When Cu2Au2In3Sn [Pmm2] is calculated with GGA-PBEsol, the unit cell volume (Z = 1) is 152.4 Å³.
We ran BLYP on Tb4GaSbS9 [Aea2] and found that its cell volume is 2897 Å³, its number of atoms in the cell is 120 and its volume per atom is 24.14 Å³.
When IrNi5CuPd [Immm] is calculated with GGA-PBEsol, the conventional cell volume (Z = 2) is 185.3 Å³.
When Y3HfZn4 [P4/mmm] is calculated with r²SCAN, the unit cell volume is 170.0 Å³ and the number of atoms in the cell is 8.
When LiSr2GeH [P2_1/m] is calculated with r²SCAN, the volume of the unit cell (Z = 2) is 239.5 Å³.
We ran r²SCAN on MgZnHf2O6 [R3] and found that its cell volume (hexagonal axes, 30 atoms) is 340.7 Å³.
We ran r²SCAN on cubic Na3SbSe4 [I-43m] and found that its unit cell volume is 417.4 Å³, its number of atoms in the cell is 16 and its volume per atom is 26.09 Å³.
When GaZr4Sn3Te4 [P-42m] is calculated with r²SCAN, the volume of the conventional unit cell is 285.8 Å³ and the number of atoms in the cell is 12.
When wurtzite ZnTe is calculated with PBEsol+D3, the unit cell volume (Z = 2) is 109.0 Å³ and the volume per atom is 27.25 Å³.
When Au2ZnGeSe4 [Pmn2_1] is calculated with PET-OMAD-S (machine-learned potential), the volume of the unit cell (Z = 2) is 380.0 Å³.
We ran r²SCAN on InNbO4 [F-43m] and found that its conventional cell volume is 707.2 Å³ and its number of formula units Z is 4.
When W6PtAl [P4/mmm] is calculated with r²SCAN, the volume of the unit cell (8 atoms) is 124.6 Å³.
When Bi2Se2IBr [Pm] is calculated with LDA, the volume of the conventional unit cell is 190.5 Å³ and the number of formula units Z is 1.
When AgBiMo4O14 [I4] is calculated with r²SCAN, the unit cell volume (Z = 2) is 660.0 Å³.
We ran GGA-PBEsol on Pd3Ag [Cmmm] and found that its volume of the conventional unit cell is 119.9 Å³ and its number of formula units Z is 2.
We ran r²SCAN on Tl2OsF6 [P-3m1] and found that its volume of the unit cell is 148.3 Å³ and its number of formula units Z is 1.
When wurtzite ZnO [P6_3mc] is calculated with PET-OMAD-S (machine-learned potential), the unit cell volume is 47.24 Å³ and the number of atoms in the cell is 4.
We ran MS2 on Bi2MnTe4 [R-3m] and found that its unit cell volume (hexagonal axes, 21 atoms) is 655.6 Å³.
We ran SevenNet-l3i5 (machine-learned potential) on TiCuNi4 [R3m] and found that its unit-cell volume (hexagonal axes) is 216.0 Å³ and its number of formula units Z is 3.
We ran GGA-PBEsol on In3GaAlAs3Sb2 [Cm] and found that its unit cell volume is 1131 Å³ and its number of atoms in the cell is 40.
We ran GGA-PBEsol on NaDyPd6O8 [Pm-3] and found that its cell volume V (Z = 1) is 187.2 Å³.
We ran r²SCAN on Tl3SeF [R3c] and found that its volume of the unit cell (hexagonal axes) is 860.1 Å³, its number of formula units Z is 6 and its volume per atom is 28.67 Å³.
When Ag13(AsO4)3I4 [P21/m] is calculated with r²SCAN, the volume of the conventional unit cell (64 atoms) is 1177 Å³ and the volume per atom is 18.39 Å³.
We ran r²SCAN+rVV10 on C7H12O4 [C2] and found that its unit cell volume (92 atoms) is 753.5 Å³.
We ran r²SCAN+rVV10 on Ca3SnS4 [R3m] and found that its unit cell volume (hexagonal axes, Z = 3) is 558.5 Å³.
When CaZnAl2 [R-3m] is calculated with PET-OMAD-S (machine-learned potential), the unit cell volume (hexagonal axes) is 258.1 Å³ and the number of formula units Z is 3.
When CaAu(BF4)F6 [R-3] is calculated with r²SCAN+rVV10, the volume of the unit cell (hexagonal axes) is 982.8 Å³, the number of atoms in the cell is 78 and the volume per atom is 12.60 Å³.
We ran r²SCAN on MgTi2Pt2 [Immm] and found that its conventional cell volume is 168.9 Å³, its number of atoms in the cell is 10 and its volume per atom is 16.89 Å³.
We ran r²SCAN+rVV10 on CdGaAsS [R3m] and found that its volume of the conventional unit cell (hexagonal axes, 12 atoms) is 283.4 Å³ and its volume per atom is 23.62 Å³.
We ran Stillinger-Weber (force field) on CdZnTe2 [P3m1] and found that its volume of the conventional unit cell is 124.1 Å³ and its number of formula units Z is 1.
When Sc4AsSe3 [Cmmm] is calculated with vdW-DF2, the unit-cell volume is 356.3 Å³ and the number of formula units Z is 2.
We ran rigid-ion Morse (force field) on MgZnAl4O8 [F-43m] and found that its cell volume is 523.9 Å³ and its number of formula units Z is 4.